First-principles data

ZrPdAl (Cmcm) by DFT (r2SCAN) -> interband ε2 (3 eV) 13, interband ε2 (5 eV) 10
Pd12Ga3Al (P4/mmm) by DFT (r2SCAN) -> interband ε2 (3 eV) 14, interband ε2 (5 eV) 6.0
Ca2N4TaZr (P2/m, No. 10) by DFT (r2SCAN) -> interband ε2 (3 eV) 6.0, interband ε2 (5 eV) 3.0
BiMg14Si (Amm2, No. 38) by DFT (r2SCAN) -> interband ε2 (0.5 eV) 181, interband ε2 (0.75 eV) 110, interband ε2 (1 eV) 73, interband ε2 (1.25 eV) 48, interband ε2 (1.5 eV) 30, interband ε2 (2 eV) 15
SrAgAu4 (F-43m) by DFT (r2SCAN) -> interband ε2 (3 eV) 7.2, interband ε2 (5 eV) 3.6
Nb6C5O (C2/m) by DFT (r2SCAN) -> interband ε2 (0.5 eV) 98, interband ε2 (0.75 eV) 60, interband ε2 (1 eV) 45, interband ε2 (1.25 eV) 39, interband ε2 (1.5 eV) 29, interband ε2 (2 eV) 18
CaSrZn (P4/nmm, No. 129) by DFT (r2SCAN) -> interband ε2 (3 eV) 3.1, interband ε2 (5 eV) 3.7
Sr3Zn2Ga9 (Immm) by DFT (r2SCAN) -> interband ε2 (0.5 eV) 98, interband ε2 (0.75 eV) 52, interband ε2 (1 eV) 36, interband ε2 (1.25 eV) 29, interband ε2 (1.5 eV) 25, interband ε2 (2 eV) 29
Ca2CuZn3Ge4 (P-4m2) by DFT (r2SCAN) -> interband ε2 (0.5 eV) 67, interband ε2 (0.75 eV) 28, interband ε2 (1 eV) 19, interband ε2 (1.25 eV) 14, interband ε2 (1.5 eV) 10, interband ε2 (2 eV) 18
BaRhGa (P4/nmm) by r2SCAN+rVV10 -> interband ε2 (0.5 eV) 25, interband ε2 (0.75 eV) 42, interband ε2 (1 eV) 33, interband ε2 (1.25 eV) 23, interband ε2 (1.5 eV) 23, interband ε2 (2 eV) 15
YbZnGaAl2 (I4mm) by DFT (r2SCAN) -> interband ε2 (3 eV) 22, interband ε2 (5 eV) 5.8
Ti3SnC (Cmcm) by DFT (r2SCAN) -> interband ε2 (0.5 eV) 54, interband ε2 (0.75 eV) 27, interband ε2 (1 eV) 23, interband ε2 (1.25 eV) 23, interband ε2 (1.5 eV) 21, interband ε2 (2 eV) 15
AsS2Se3Sn6 (C2/m, No. 12) by r2SCAN+rVV10 -> interband ε2 (0.5 eV) 19, interband ε2 (0.75 eV) 7.7, interband ε2 (1 eV) 9.0, interband ε2 (1.25 eV) 16, interband ε2 (1.5 eV) 24, interband ε2 (2 eV) 36
NiTi4Zn5 (P4/mmm, No. 123) by DFT (r2SCAN) -> interband ε2 (3 eV) 15, interband ε2 (5 eV) 6.0
Ca2LaZn (I4/mmm, No. 139) by DFT (r2SCAN) -> interband ε2 (3 eV) 4.0, interband ε2 (5 eV) 4.2
BaGe2Ni5 (Immm, No. 71) by DFT (r2SCAN) -> interband ε2 (0.5 eV) 64, interband ε2 (0.75 eV) 41, interband ε2 (1 eV) 34, interband ε2 (1.25 eV) 35, interband ε2 (1.5 eV) 26, interband ε2 (2 eV) 16
Ca2Ga3InPt2 (Cm, No. 8) by DFT (r2SCAN) -> interband ε2 (3 eV) 11, interband ε2 (5 eV) 5.2
Pd3Te2 (Cmcm, No. 63) by DFT (r2SCAN) -> interband ε2 (3 eV) 8.0, interband ε2 (5 eV) 5.8
PS4Sc5 (Immm, No. 71) by DFT (r2SCAN) -> interband ε2 (0.5 eV) 6.0, interband ε2 (0.75 eV) 2.2, interband ε2 (1 eV) 1.5, interband ε2 (1.25 eV) 1.4, interband ε2 (1.5 eV) 1.4, interband ε2 (2 eV) 1.8
In2La5Rh3 (I213, No. 199) by DFT (r2SCAN) -> interband ε2 (0.5 eV) 85, interband ε2 (0.75 eV) 42, interband ε2 (1 eV) 26, interband ε2 (1.25 eV) 22, interband ε2 (1.5 eV) 18, interband ε2 (2 eV) 16
Ga2PdRu (Fm-3m, No. 225) by DFT (r2SCAN) -> interband ε2 (3 eV) 8.9, interband ε2 (5 eV) 6.9
Al2Au6Ti (Fmmm, No. 69) by DFT (r2SCAN) -> interband ε2 (0.5 eV) 17, interband ε2 (0.75 eV) 25, interband ε2 (1 eV) 30, interband ε2 (1.25 eV) 27, interband ε2 (1.5 eV) 28, interband ε2 (2 eV) 26
Ba2Cu6GaPt (R-3m, No. 166) by DFT (r2SCAN) -> interband ε2 (0.5 eV) 42, interband ε2 (0.75 eV) 42, interband ε2 (1 eV) 32, interband ε2 (1.25 eV) 21, interband ε2 (1.5 eV) 25, interband ε2 (2 eV) 15
BC3Y3 (Cmcm, No. 63) by DFT (r2SCAN) -> interband ε2 (3 eV) 6.7, interband ε2 (5 eV) 5.9
Mg6IrAu5 (Cmmm) by DFT (r2SCAN) -> interband ε2 (3 eV) 6.5, interband ε2 (5 eV) 2.9
Cu2TiZn (F-43m, No. 216) by DFT (r2SCAN) -> interband ε2 (3 eV) 12, interband ε2 (5 eV) 8.7
Ge2Mn3Sr (P63/mmc, No. 194) by DFT (r2SCAN) -> interband ε2 (3 eV) 8.8, interband ε2 (5 eV) 7.8
CuLa2NSi (P21/m, No. 11) by DFT (r2SCAN) -> interband ε2 (3 eV) 9.4, interband ε2 (5 eV) 7.9
Zr4ZnSb (P4/mcc) by DFT (r2SCAN) -> interband ε2 (0.5 eV) 63, interband ε2 (0.75 eV) 51, interband ε2 (1 eV) 36, interband ε2 (1.25 eV) 23, interband ε2 (1.5 eV) 23, interband ε2 (2 eV) 21
AgAuBa2Mg (P4/nmm, No. 129) by DFT (r2SCAN) -> interband ε2 (0.5 eV) 58, interband ε2 (0.75 eV) 39, interband ε2 (1 eV) 31, interband ε2 (1.25 eV) 25, interband ε2 (1.5 eV) 21, interband ε2 (2 eV) 8.4
Al6CaZn2 (P4/mmm, No. 123) by DFT (r2SCAN) -> interband ε2 (3 eV) 15, interband ε2 (5 eV) 2.1
SrCu5P2 (Immm) by DFT (r2SCAN) -> interband ε2 (0.5 eV) 31, interband ε2 (0.75 eV) 29, interband ε2 (1 eV) 15, interband ε2 (1.25 eV) 7.9, interband ε2 (1.5 eV) 6.0, interband ε2 (2 eV) 5.8